Crystal  Symmetry  System  Theory  Remark  Result
tetragonal AsB₂N  #115  +0.5% biaxial strain in the (001) plane  MACE-MPA-0 (machine-learned potential)  doubtful: it relaxed to a cell whose proportions differ from the given one's by over 8%  V/N 10 Å³ per atom
monoclinic Cl₄Cs₂F₂V  #12  -  r2SCAN+U+rVV10  -  electron DOS effective mass 14 m₀; conduction-band effective DOS at 300 K 1.3e+21 cm^-3; splitting between the lowest CB and the next like-spin CB 0.01 eV; hole effective mass m_h* 19 m₀; valence-band density-of-states effective mass 11 m₀; effective valence band density of states (300 K) 9.6e+20 cm^-3
YScO3  Ibca  N on O's site, site 16f at 0.12 0.11 0.16  hybrid DFT (HSE06)  -  trap level E_t − E_v (2+/3+) 1.22 eV; trap depth E_c − E_t (2+/3+) 4.41 eV; trap level E_t − E_v (-/0) 2.43 eV; trap depth E_c − E_t (-/0) 3.21 eV
cubic ordered Mg₀.₇₅Zn₀.₂₅Te  #215  zinc-on-tellurium antisite defect, in the growth that favours it most  r2SCAN+rVV10 with HSE06 band edges  further charges may be stable  formation energy (E_F = E_g/2) 3.23 eV
SrCrTeO6  P-31c  -  r2SCAN and HSE06  -  max. polar LO freq. 727 cm-1
cubic AsAuSr₂  #225  at 300 K  r2SCAN+rVV10  -  3rd-order/2nd-order force ratio in percent for thermal displacements with classical statistics 22; 100 × τ_4ph⁻¹/τ_total⁻¹ for heat-carrying modes 11; coherences' conductivity κ_C as a percentage of total lattice thermal conductivity 10
orthorhombic Al₂Ca₃Sb₄  #58  -  r2SCAN+rVV10  -  electron band mass 0.29 m₀
hexagonal Ni₄PtSn  #191  -  DFT (r2SCAN)  -  unscreened Drude plasma energy 4.85 eV; first (lowest) plasmon energy 14.26 eV; Q_LSP (−ε′/ε″) at 633 nm 0.33; solar absorptance of an opaque sample 35 %; visible light transmittance of a 10 nm film 24 %; spectral width of the hyperbolic regime 0.00 eV
hexagonal KMo₃S₃  #176  -  HSE06 + spin-orbit coupling  -  intrinsic carrier concentration at 300 K 4e+19 cm^-3; intrinsic carrier concentration at 600 K 6e+19 cm^-3; intrinsic carrier concentration at 900 K 8.2e+19 cm^-3
rhombohedral AlAsGaP  #160  aluminum monovacancy  the study of a defect (r2SCAN, against HSE06's band edges)  -  mid-gap defect formation energy in the most favourable chemical-potential limit 2.79 eV
WPt3CuAg  I4/mmm  -  DFT (r2SCAN)  -  mass density 17.24 g/cc; mean nearest-neighbour distance 2.727 Å; cell length a 3.948 Å; cell length c 23.26 Å; average nearest-neighbor distance around Cu (CN = 12) 2.790 Å; average nearest-neighbor distance around Ag (CN = 12) 2.789 Å
tetragonal AlTh₂  #140  -  DFT (r2SCAN)  -  thorium 6d occupation number per atom 3.0; centroid of the occupied Th 6d PDOS (E_F = 0) -1.40 eV; thorium 5f occupation number per atom 0.4; centroid of the occupied Th 5f PDOS (E_F = 0) -0.92 eV; aluminum 3p occupation number per atom 2.0; centroid of the occupied Al 3p PDOS (E_F = 0) -1.95 eV
monoclinic Ac₂N₆NpPu  #14  -  DFT (r2SCAN)  -  Ac-site V_zz -19.8 ×10²¹ V/m²; quadrupole asymmetry parameter for actinium 0.40
tetragonal BaPb₂Zn  #139  +0.5% uniaxial strain along [110]  MACE-MPA-0 (machine-learned potential)  -  V/N 31 Å³ per atom
orthorhombic CaO₃Pd  #62  -  DFT (r2SCAN)  -  Ca-site V_zz -2.45 ×10²¹ V/m²; quadrupole asymmetry parameter for calcium 0.25; Ca NQCC (absolute value) 2.41 MHz; maximum calcium nuclear quadrupole resonance (NQR) frequency 0.514 MHz
orthorhombic FeRh₁₄Zn  #38  -  DFT (r2SCAN)  -  Bader volume averaged over Fe sites 10.2 Å^3; Bader volume averaged over Rh sites 14.1 Å^3; Bader volume averaged over Zn sites 10.5 Å^3
tetragonal CaNa₂O₁₂P₄  #125  at 300 K  DFT (r2SCAN)  -  3rd-order/2nd-order force ratio in percent for thermal displacements with classical statistics 13; coherences' conductivity κ_C as a percentage of total lattice thermal conductivity 18
trigonal CoFeSi  #156  -  DFT (PBEsol)  -  mean density of states in a window of roughly ±0.2 eV centred on E_F 0.683 states/eV per atom; DOS spin polarization near E_F -21.72 %; largest local magnetic moment (spin contribution) 2.598 Bohr magnetons
Ga₂O₈Si₂Sr feldspar  -  at 300 K  DFT (r2SCAN)  -  median free path of the heat carriers 4.5 nm; median velocity of the phonons responsible for heat conduction 2.3 km s⁻¹; median τ_ph (heat carriers) 1.8 ps
rhombohedral AgBr₆Sr₂Tl  #146  -  r2SCAN+rVV10 shifted to the HSE06 gap  -  direct absorption edge (α = 1 μm⁻¹) 4.53 eV; calculated excess of the optical onset over the energy gap 0.29 eV; direct absorption edge (α = 10 μm⁻¹) 4.74 eV; absorption coefficient at 589 nm from direct transitions 0.00 per μm; ideal PCE at 0.5 μm absorber thickness (direct transitions only) 0.0 %
orthorhombic Cu₃Pd₄Te  #69  -  DFT (r2SCAN)  -  Fermi-level DOS projected onto Pd 4d orbitals (per eV per Pd atom) 0.34; Fermi-level DOS projected onto Cu 3d orbitals (per eV per Cu atom) 0.15; Fermi-level DOS projected onto Te 5s orbitals (per eV per Te atom) 0.12; Fermi-level DOS projected onto Te 5p orbitals (per eV per Te atom) 0.63
orthorhombic AgInS₂  -  tin at the indium position, in the growth that favours it most  r2SCAN with HSE06 band edges  -  formation energy at the VBM for charge state +1 -0.69 eV; formation energy at the VBM for charge state -1 2.28 eV
SrNb2S4  Pbcm  -  hybrid DFT (HSE06)  -  calculated E_g (direct) 1.53 eV; calculated energy gap including spin-orbit interaction 1.15 eV
1T-HfS2  P-3m1  holes  r2SCAN + spin-orbit coupling  The undoped crystal's own electrons and holes change the coefficient by 10 μV/K or more up to 10¹⁸ per cm³ at 900 K, and the second set's often at heavier doping and lower temperature too. Those values hang on the gap, and on giving electrons and holes the same relaxation time. r2SCAN usually makes a gap too narrow. HSE06 gives these bands a gap of 1.84 eV  maximum PF/τ at 300 K 12 ×10¹⁰ W/(m K² s); maximum PF/τ at 600 K 28 ×10¹⁰ W/(m K² s); maximum PF/τ at 900 K 55 ×10¹⁰ W/(m K² s)
Cu2SiSe2S  Cmc21  -  DFT (r2SCAN)  -  calculated energy gap 1.1 eV
monoclinic HLiO₃PTl  #5  carbon at the oxygen position, site 4c at 0.14 0.19 0.27  r2SCAN+rVV10 with HSE06 band edges  -  trap level E_t − E_v (-/0) 2.28 eV; trap depth E_c − E_t (-/0) 2.86 eV; trap level E_t − E_v (2-/-) 3.35 eV; trap depth E_c − E_t (2-/-) 1.79 eV
CaHPO3·H2O  P21/c  -  r2SCAN+rVV10  -  average on-site force constant of Ca 134 N/m; average on-site force constant of H 225 N/m; average on-site force constant of P 983 N/m; average on-site force constant of O 384 N/m
triclinic BaFe₂O₈P₂  #1  at 300 K  r2SCAN+U  -  median free path of the heat carriers 12 nm; median velocity of the phonons responsible for heat conduction 2.6 km s⁻¹; median τ_ph (heat carriers) 4.8 ps
Cs2TlPaBr8  P2/m  -  r2SCAN+rVV10  -  average Bader charge of Cs 0.86 e; average Bader charge of Tl 0.72 e; average Bader charge of Pa 2.43 e; average Bader charge of Br -0.61 e
tetragonal Rh₂SrY  #123  -  DFT (r2SCAN)  -  interband contribution to ε_2 at 3 eV 8.8; interband contribution to ε_2 at 5 eV 8.3
tetragonal CrHoO₄  #88  -  r2SCAN+U  -  M_tot (excl. 4f) 0.00 μB per formula unit
tetragonal CuPd₄  #139  -  DFT (r2SCAN)  -  mass density 11.4 g/cc